formula & space group & system & functional & remark & result \\
\hline
ZrBe8Sn7As16 & #82 & - & r2SCANh & - & magnetic moment per atom 0.00 μ_B/atom \\
CaCrNiP2 & #119 & - & DFT (r2SCAN) & - & interband contribution to ε2 at 3 eV 8.2; interband contribution to ε2 at 5 eV 8.0 \\
LiMg4Os2H13 & P63/mmc & Mg on Li's site & r2SCAN with HSE06 band edges & further charges may be stable & 0–0 transition energy for hole capture starting from charge state 0 4.20 eV; reorganization energy for hole capture by the q = 0 defect 0.60 eV; average phonon energy for hole capture in charge state 0 61 meV; lower bound on the electron–phonon coupling strength (Huang–Rhys S) for hole capture at defect charge 0 9.8; classical hole capture barrier from the configuration coordinate diagram (initial charge 0) 5.34 eV; PL peak position for radiative hole capture by the 0 charge state 3.59 eV \\
ordered Sn0.875Ge0.125O2 & #71 & O 1s core electrons & hybrid DFT (HSE06) & - & core-level binding energy referenced to the VBM 527.03 eV \\